La2YIr (Pnma) was studied in PBEsol, where its volume of the conventional unit cell equals 456.3 Å³ and its number of atoms in the cell equals 16.